First-principles data

tetragonal MgScZr2C [P4/mmm] by AM05 => near-Fermi-level density of states (DOS, window half-width ≈ 0.2 eV) 0.634 states/eV per atom
hexagonal VRuGa [P63/mmc] by DFT-r2SCAN => near-Fermi-level density of states (DOS, window half-width ≈ 0.2 eV) 0.660 states/eV per atom, Hill shear modulus 52.86 GPa, Young's modulus (Voigt–Reuss–Hill average) 146.7 GPa, C11 356.3 GPa, C12 202.5 GPa, C13 99.76 GPa
Zr3TiN4 [Pmm2] by DFT-r2SCAN => near-Fermi-level density of states (DOS, window half-width ≈ 0.2 eV) 0.281 states/eV per atom
tetragonal V2PdCu [P4/mmm] by SG4 => near-Fermi-level density of states (DOS, window half-width ≈ 0.2 eV) 1.051 states/eV per atom, avg. Fermi velocity vF 3.237 10⁵ m/s
cubic PdCu4Sb [F-43m] by optB86b-vdW => near-Fermi-level density of states (DOS, window half-width ≈ 0.2 eV) 0.405 states/eV per atom
tetragonal Ti2MoNi [P4/mmm] by WC => near-Fermi-level density of states (DOS, window half-width ≈ 0.2 eV) 0.921 states/eV per atom, avg. Fermi velocity vF 2.949 10⁵ m/s
rhombohedral Pd2NiAu [R-3m], (11-20) face, 5.5 Å film by DFT-HSE06 (remark: doubtful: the cells may be in different spin or electronic states, so their differences needn't come from the stated change) => near-Fermi-level density of states (DOS, window half-width ≈ 0.2 eV) 0.291 states/eV per atom, spin polarisation near the Fermi level -23.54 %, largest atomic spin magnetic moment 1.433 Bohr magnetons
hexagonal LaC8 [P6/mmm], (10-10) face, 8.6 Å film by HSEsol => near-Fermi-level density of states (DOS, window half-width ≈ 0.2 eV) 0.212 states/eV per atom